First-principles data

Task: estimate the r²SCAN+rVV10 with HSE06 band edges result for a cubic Co2MnSi (211) contact on monoclinic As2Te3 (100) (remark: this method failed a lab check: a barrier's change between two metals on one substrate).
Answer: Ec − EF at the interface 0.392 eV and EF − Ev at the interface 0.273 eV

Q: What does r²SCAN+D3(BJ)-ATM give for HfIrCu [Cmcm]?
A: The electronic DOS in a window of about ±0.2 eV centered on the Fermi energy is 0.558 states/eV per atom.

Q: What does r²SCAN+D3(BJ)+SOC give for Au5Zn3 intermetallic [P4/mmm]?
A: The electronic DOS in a window of about ±0.2 eV centered on the Fermi energy is 0.223 states/eV per atom.

Q: What does r2SCAN give for Cu2ZnSnTe2Se2 [C2]?
A: The κ-weighted median phonon MFP (r2SCAN, BTE, 300 K) is 116.8 nm and the four-phonon contribution to the total scattering rate of heat-carrying phonons at 300 K (BTE, r2SCAN) is 13.8 %.

Q: What does r2SCAN give for Fe3Ge (iron germanide) [Pm-3m]?
A: The electric field gradient (EFG) Vzz at iron nuclei is -6.14 ×10²¹ V/m², the EFG asymmetry (Fe) is 0.00 and the electric field gradient (EFG) Vzz at germanium nuclei is 0.00 ×10²¹ V/m².

Task: estimate the HSE06 + SOC result for holes in Cd3ZnSe4 [P-43m].
Answer: Seebeck coefficient at 600 K and a carrier concentration of 1e+18 cm⁻³ 612 uV/K, Seebeck coefficient at 600 K and a carrier concentration of 1e+19 cm⁻³ 415 uV/K, Seebeck coefficient at 600 K and a carrier concentration of 1e+20 cm⁻³ 226 uV/K and Seebeck coefficient at 600 K and a carrier concentration of 1e+21 cm⁻³ 91 uV/K

Q: What does r2SCAN give for ScHfAu6 intermetallic [C2/m]?
A: The cell volume per atom is 18.0 Å³ per atom.

Q: What does HSE06 + SOC give for the junction between Ge and ZnSeTe (Te content 18.75%), pseudomorphic on Ge(110)?
A: The hole barrier from the first layer into the second layer is 1.161 eV, the calculated energy gap of the first layer is 0.716 eV and the calculated energy gap of the second layer is 2.020 eV.

Q: What does r2SCAN give for Sc3AsSe2 [Immm]?
A: The average partial charge on scandium by Bader partitioning is 1.62 e, the average partial charge on arsenic by Bader partitioning is -1.88 e and the average partial charge on selenium by Bader partitioning is -1.49 e.

Q: What does PET-OMat-S (machine-learned potential) give for RuGa2Al6 intermetallic [P-62m]?
A: The frequency of the lowest Γ-point optical mode (negative values denote imaginary frequencies) is 100.3 cm-1.

Task: estimate the r²SCAN+rVV10 result for the (2 1 1) face of TaV2 Laves phase [Fd-3m].
Answer: work function 4.12 eV

Task: estimate the HSE06 result for the (11-20) face of LaYBi2 intermetallic [R-3m] (d_slab = 11.3 Å).
Answer: electronic DOS in a window of about ±0.2 eV centered on the Fermi energy 0.234 states/eV per atom

Q: What does r2SCAN give for LaYZn2As2O2 [P4mm]?
A: The average ħω_LO is 35 meV.

Task: estimate the AM05 result for the (11-20) surface of Mg4Rh2SnGe [P-6m2] (11.0 Å film) (remark: doubtful: it includes the strain energy of another functional's geometry).
Answer: specific surface energy 1.19 J/m2

Task: estimate the r2SCAN result for Sc2VAuN (scandium vanadium gold nitride) [P4/mmm].
Answer: unscreened plasma energy of the conduction electrons 2.32 eV, lowest plasmon energy 13.26 eV, solar absorptance of an opaque sample 48 %, luminous transmittance of a 10 nm thick film 30 % and average interband dielectric loss factor ε″ over the 800–2500 nm band 27

Task: estimate the r2SCAN result for Y2MgCo2 intermetallic [Cmmm].
Answer: number of electrons in occupied 4d states per Y atom 2.3, occupied Y 4d band center relative to the Fermi level -1.70 eV, number of electrons in occupied 3d states per Co atom 7.9 and occupied Co 3d band center relative to the Fermi level -2.15 eV

Q: What does r²SCAN + SOC give for V5Fe3 [P4/mmm]?
A: The magnetic polarization J (spin only) is 0.10 T.

Task: estimate the r2SCAN result for Zr3AlC (zirconium aluminum carbide) [Cmcm].
Answer: electrical resistivity at 300 K 39.0 μΩ·cm

Q: What does r2SCAN give for GeSiSe3 [C2/m]?
A: The electronic part of the relative permittivity at the r²SCAN level is 7.20.

Task: estimate the r²SCAN+rVV10 result for Tl3BiI4Br2 [C2].
Answer: conduction-band density-of-states effective mass 1.3 mₑ, Nc at 300 K 3.7e+19 cm⁻³, splitting between the lowest and second-lowest conduction bands 0.17 eV, effective hole mass 0.63 mₑ, hole DOS effective mass 0.62 mₑ and 300 K effective density of valence-band states NV 1.2e+19 cm⁻³

Task: estimate the r2SCAN result for ZrWRh6 intermetallic [P4/mmm].
Answer: cell volume per atom 14.6 Å³ per atom

Task: estimate the r²SCAN+rVV10 result for the (0 0 1) face of NaAu(CN3S2)2·3H2O [P-1] (H-terminated, with O beneath).
Answer: occupied surface-state level above the bulk VBM 0.12 eV and scalar surface stress ½ Tr f (positive if tensile) 0.2 N/m

Q: What does r2SCAN give for YPtAu [I4mm]?
A: The ρ × λ (worst axis) is 21.3 ×10⁻¹⁶ Ω m².

Q: What does r2SCAN give for Y2Sc2Sn2O [I4/mmm]?
A: The formation energy is -1.55 eV atom⁻¹.

Task: estimate the r²SCAN+rVV10 result for a-Ga29Se55S16 (remark: a learned potential made the glass).
Answer: gravimetric density 4.265 g/cm3, elastic modulus 25.414 GPa, mean coordination number ⟨r⟩ 2.823, mean bond distance 2.381 angstrom and formation energy relative to the pure elements -0.409 eV atom⁻¹

Task: estimate the HISS result for a neutral C interstitial in Pt6Zn8Al [R-3] (30-atom cell).
Answer: electronic DOS in a window of about ±0.4 eV centered on the Fermi energy 0.283 states/eV per atom

Q: What does r²SCAN+U shifted to the HSE06 gap give for Li2CeLuF8 [I-4]?
A: The ordinary refractive index at 589 nm is 1.48 and the refractive index along the c axis at 589 nm is 1.50.

Task: estimate the r²SCAN+U shifted to the HSE06 gap result for CsCr(AsO4)2 [C2/m].
Answer: refractive index at 589 nm for light polarized at 20° to a 1.52, index of refraction for b-polarized light (589 nm) 1.82 and index of refraction at 589 nm for light polarized 14° from the c-axis 2.70

Q: What does r²SCAN+rVV10 give for cubic TiN (100) on top of cubic ScPtSb (100) (remark: this method failed a lab check: work of separation)?
A: The work of separation (WoS) is 1.10 J/m2.

Q: What does HSE06 give for the (2 0 -1) face of C16H36Ag2N4O5 [C2] (H-terminated, with H and CH5N beneath, from the bulk band edges)?
A: The surface ionization potential is 5.43 eV.

Task: estimate the r2SCAN result for Y6ZnSe2S3 [C2/m].
Answer: Y 4d projected DOS at the Fermi level (states/eV per Y atom) 0.53, Zn 3d projected DOS at the Fermi level (states/eV per Zn atom) 0.018, Se 4p projected DOS at the Fermi level (states/eV per Se atom) 0.062 and S 3p projected DOS at the Fermi level (states/eV per S atom) 0.071

Q: What does r²SCAN+U+rVV10 give for Hg3VS2F6 [C2/m]?
A: The magnetisation μ0M is 0.057 T.